a-In2O3-ZnO-SnO2-GeO2 (31.8 mol% SnO2, 17.6 mol% In2O3 and 16.5 mol% GeO2, balance ZnO)
functional: r2SCAN+rVV10
remark: a learned potential made the glass
ε∞: 4.14
static permittivity εs: 14.5

Mg4BiSbAs2O12 (space group Amm2)
functional: mBEEF
hole conductivity effective mass (directional harmonic mean): 3.508 m₀

Sc4Co2RuGa (space group R-3m)
functional: r2SCAN
net magnetic moment μ: 0.00 Bohr magnetons per atom

SrBi2ZrO6 (space group R3), Ge substituting for Bi (site 2 of 2), 1 in 8
functional: HSE06
computed largest eigenvalue gap in the neighborhood of the Fermi level: 2.127 eV
computed occupied-unoccupied gap: 2.127 eV
total magnetic moment per cell: 1 μ_B
max. atomic spin moment ms: 0.136 μ_B

Lu6UO12 (space group R-3)
functional: r2SCAN
bulk modulus B0: 155 GPa

(OF2)(SF6) (space group P-1)
functional: r2SCAN+rVV10
net magnetic moment μ: 0.00 Bohr magnetons per atom

Zr(Se2O5)(SeO4) (space group Cc)
functional: r2SCAN
Vzz(Zr): 4.02 ×10²¹ V/m²
asymmetry parameter η of the Zr EFG tensor: 0.72
magnitude of the Zr quadrupole coupling constant: 17.1 MHz
highest-frequency Zr NQR line: 4.74 MHz

TiMoSi (space group Pnma)
functional: r2SCAN
interband part of Im ε(ω) at a photon energy of 0.5 eV: 66
interband part of Im ε(ω) at a photon energy of 0.75 eV: 41
interband part of Im ε(ω) at a photon energy of 1 eV: 33
interband part of Im ε(ω) at a photon energy of 1.25 eV: 28
interband part of Im ε(ω) at a photon energy of 1.5 eV: 25
interband part of Im ε(ω) at a photon energy of 2 eV: 28

Pd7Zn3 (space group C2/m)
functional: r2SCAN
4d orbital population per Pd atom (occupied states): 9.5
normalized first moment of the occupied Pd 4d projected density of states about EF: -2.46 eV
3d orbital population per Zn atom (occupied states): 10
normalized first moment of the occupied Zn 3d projected density of states about EF: -6.89 eV

lithium orthothioborate (space group Pnma), nitrogen at the sulfur position, 8d: 0.08, 0.59, 0.24
functional: r2SCAN with HSE06 band edges
E(0/+) - E_VBM: 0.87 eV
E_CBM - E(0/+): 3.27 eV
E(-/0) - E_VBM: 1.65 eV
E_CBM - E(-/0): 2.48 eV

MnFeAl2(112) slab (space group I4/mmm), MnFeAl2 termination above MnFeAl2
functional: r2SCAN
direction-averaged surface stress (tensile positive): 1.3 N/m

La3Au2Zn4 (space group C2/m)
functional: r2SCAN
remark: metallic, and in good metals electrons carry most of the heat
bulk-to-shear modulus ratio: 3.74
longitudinal sound velocity: 3.26 km/s
shear sound velocity: 1.45 km/s
average sound velocity: 1.64 km/s
T_Debye: 171 K
lower limit of lattice thermal conductivity: 0.42 W/mK

Y4HfN5 (space group I4)
functional: r2SCAN, harmonic
maximum phonon frequency (r2SCAN): 575 cm^-1
r2SCAN frequency of the softest cell-doubling mode (imaginary shown as negative): 36 cm^-1
ω_upper/ω_lower of the lowest phonon gap (r2SCAN, 1 for no gap): 1.00

SnGe5Se5Te (space group P3m1), pressure: 1.5 GPa
functional: LDA
lowest Γ-point phonon frequency excluding acoustic modes (imaginary reported as negative): 40.75 cm^-1

film of W(110) on HfO2(111) (baddeleyite structure)
functional: r2SCAN+rVV10
interfacial distance: 1.61 angstrom

LaSiN2 (space group Cmce)
functional: r2SCAN
computed VBM–CBM gap: 0.00 eV

Mg2Ir5CuB2 (space group P4/mbm)
functional: r2SCAN
5d orbital population per Ir atom (occupied states): 8.1
normalized first moment of the occupied Ir 5d projected density of states about EF: -3.03 eV
3d orbital population per Cu atom (occupied states): 9.6
normalized first moment of the occupied Cu 3d projected density of states about EF: -2.93 eV
2p orbital population per B atom (occupied states): 2.6
normalized first moment of the occupied B 2p projected density of states about EF: -5.23 eV

K4InBr5 (space group I4/m)
functional: PBEsol
formation energy from the elements: -1.62 eV atom⁻¹

Ba5Bi2O10 (space group Cc), at 300 K
functional: r2SCAN
median free path ℓ of the phonons that carry heat: 8.9 nm
median velocity of the phonons responsible for heat conduction: 1.6 km/s
median lifetime of heat-carrying phonons: 4.7 ps

Cu3TaTeSe2S (space group Cm), at 600 K
functional: r2SCAN
median free path ℓ of the phonons that carry heat: 37 nm
median velocity of the phonons responsible for heat conduction: 1.8 km/s
median lifetime of heat-carrying phonons: 19 ps

BaMn2BiAs (space group I4mm)
functional: a study of an altermagnet's splitting in HSE06 (with r2SCAN's k-mesh correction)
remark: from a coarse k-mesh
average altermagnetic spin splitting (HSE06): 0.106 eV

La3YTi4O14 (space group R-3m)
functional: r2SCAN
computed lowest direct bandgap: 3.30 eV

a-Al2O3-SiO2-GeO2-Y2O3 (32.1 mol% SiO2, 15.3 mol% GeO2 and 6.9 mol% Y2O3, balance Al2O3)
functional: r2SCAN
remark: a learned potential made the glass
ε(0): 7.805

TlAgSbBr5 (space group C2/c)
functional: r2SCAN+rVV10
VBM-referenced center of mass of the occupied Sb 5s partial DOS: -7.76 eV
5p orbital population per Sb atom (occupied states): 2.1
4p orbital population per Br atom (occupied states): 5.4
VBM-referenced center of mass of the occupied Br 4p partial DOS: -2.15 eV

BaCaCuO3 (space group C2/m)
functional: HSE06
electronic contribution to the dielectric constant: 4.42
real part of the refractive index: 2.10
refractive index anisotropy (Δn): 0.309
sub-gap reflectivity R: 0.126
high-frequency polarizability α∞: 11.1 Å³ per formula unit

CuIn2GeO6 (space group Pbcm)
functional: r2SCAN
maximum local magnetic moment: 0.66 μ_B
saturation magnetic polarisation Js: 0.00 T
ferromagnetic stabilization energy relative to the lowest competing magnetic order: -8 meV per magnetic atom

YPaS4 (space group C2/m)
functional: HSE06
computed VBM–CBM gap: 2.42 eV

W2Rh2CoAl5 (space group P1), P1-type ordering
functional: r2SCAN+rVV10
remark: doubtful: it includes the strain energy of another functional's geometry
ΔE vs. C2/m order: -1.071 meV/atom

Ba3Ag4Bi4(001) slab (space group Immm), half a plane of BaBi2 termination above Ba
functional: r2SCAN+rVV10
surface formation energy: 0.85 J/m2

Cu4PtO5 (space group P2/m)
functional: HSE06
magnitude of the largest Cu magnetic moment within atomic spheres: 0.72 μ_B
magnitude of the largest O magnetic moment within atomic spheres: 0.15 μ_B

CsNa2NbO4 (space group I-42m)
functional: HSE06
computed VBM–CBM gap: 5.46 eV

MgAg2In (space group Fm-3m)
functional: r2SCAN
bulk modulus B0: 80 GPa